Computed values

At the rev-vdW-DF2 level, CsRbKIrBr6 in F-43m, no. 216 shows a formation energy from the elements of -1.40 eV atom⁻¹.
According to r²SCAN, the Ca-Zr-Zn compound CaZrZn2 in P4/mmm, no. 123 has a Drude plasma energy ħΩ_p of 3.76 eV, a √⟨v_F²⟩ of 5.33 ×10⁵ m/s, a ρλ of 18.8 ×10⁻¹⁶ Ω m², a minimum plasma frequency of 2.35 eV, a highest plasma frequency ωp in any direction of 4.30 eV and a best-axis ρλ of 14.7 ×10⁻¹⁶ Ω m².
According to r2SCAN+rVV10 with HSE06 band edges, a vacancy on the arsenic sublattice (VAs) in BaAsSe3 in P21/c, no. 14 (remark: further charges may be stable) has an emission FWHM at 300 K for hole capture in charge state -1 of 0.39 eV.
According to PBEsol, the Mn-Pt-Ni compound Mn3PtNi4 in C2/m, no. 12 has an electronic density of states near the Fermi level (within about 0.4 eV) of 1.077 states/eV per atom, a spin polarization near EF of 25.70 % and a maximum atom-resolved spin moment of 3.311 μ_B.
According to r²SCAN, the Ta-Mn-Ir-Al compound TaMnIrAl in F-43m, no. 216 has a convex hull distance ΔE_hull of 0.0 meV per atom, an atomisation energy per atom of 6.09 eV atom⁻¹, a crystal density of 13.46 g/cc and a formation energy E_f calculated with spin–orbit coupling (SOC) of -0.619 eV atom⁻¹.
According to r²SCAN, RuSn4 in I4/mmm has an orbital-resolved DOS at EF for Ru 4d (eV⁻¹ per Ru atom) of 0.71, an orbital-resolved DOS at EF for Sn 5s (eV⁻¹ per Sn atom) of 0.070 and an orbital-resolved DOS at EF for Sn 5p (eV⁻¹ per Sn atom) of 0.29.
According to HSE06 + SOC, mobile electrons in bismuth gallium zirconium oxide (BiGaZrO5) in C2/c, no. 15 has a 600 K Seebeck coefficient when doped to 1e+18 carriers per cubic centimeter of -696 uV/K, a 600 K Seebeck coefficient when doped to 1e+19 carriers per cubic centimeter of -498 uV/K, a 600 K Seebeck coefficient when doped to 1e+20 carriers per cubic centimeter of -302 uV/K and a 600 K Seebeck coefficient when doped to 1e+21 carriers per cubic centimeter of -121 uV/K.
At the PBEsol+SOC level, the Pt-Ni-Co-Al compound Pt2Ni3CoAl6 in Amm2, no. 38 shows a magnetic moment of 0.04 μB per atom.